Within r2SCAN, tetragonal AlPt3La2Si4 (No. 115) is found to have a states at the Fermi level per eV per atom of its element (La 5d) of 0.52, a states at the Fermi level per eV per atom of its element (La 4f) of 0.092, a states at the Fermi level per eV per atom of its element (Pt 5d) of 0.17, a states at the Fermi level per eV per atom of its element (Al 3p) of 0.13 and a states at the Fermi level per eV per atom of its element (Si 3p) of 0.24.
rhombohedral CaNaI3 (No. 161) was studied in r2SCAN, where its bulk modulus equals 18 GPa.
tetragonal Pt4IrNb5 (No. 123) was studied in r2SCAN, where its volume equals 16.1 Å³/atom.
Within HISS, Cs3BO3 (P63/m) is found to have a calculated smallest direct gap of 2.575 eV.
trigonal ThGeI6 (No. 162) was studied in r2SCAN+rVV10, where its nearest neighbours (Ge–I) equals 3.03 Å and its nearest neighbours (Th–I) equals 3.08 Å.
Within HSE06, monoclinic Mg10Bi2Te7 (No. 4) is found to have a calculated band gap of 2.01 eV.
Within r2SCAN, orthorhombic Hg2Ag2RbF7 (No. 71) is found to have an energy above hull of 55 meV/atom, a cohesive energy of 2.77 eV/atom, a density of 6.64 g/cm³ and a formation energy with spin-orbit coupling of -1.629 eV/atom.
tetragonal Cu8Ni2IrCo (No. 139) was studied in optPBE-vdW, where its density of states within about 0.4 eV of the Fermi level equals 0.845 states/eV per atom, its largest spin moment on one atom equals 1.651 μB and its energy of mixing from IrNiCu4 and CoNiCu4 in the P4/mmm structure equals -16.42 meV/atom.
Within r2SCAN+rVV10, monoclinic MnNi2Te3 (No. 11) is found to have a density of 6.95 g/cm³, an energy above competing phases of 48 meV/atom, a cohesive energy of 3.72 eV/atom and a states at Fermi level of 0.64 per eV per atom.
Ta(100) on YB4(001), fit 3 was studied in r2SCAN+rVV10, where its work of separation equals 6.31 J/m², its shortest distance across equals 2.25 Å and its contact potential equals -0.358 eV.
Within r2SCAN, tetragonal ordered NaGa0.5Al0.5O2 (No. 82) is found to have an electron density of states mass of 0.40 m_e, an effective density of conduction states at 300 K of 6.4e+18 per cm³, a distance to the next conduction band of 4.09 eV, a hole mass of 4.2 m_e, a hole density of states mass of 11 m_e and an effective density of valence states at 300 K of 9.3e+20 per cm³.
Within r2SCAN+rVV10, P21/m PbTi3O7(100) on P21/m Bi2In4S9(001) is found to have a work of separation of 0.89 J/m², a shortest distance across of 2.18 Å and an interface dipole of -1.23 eV.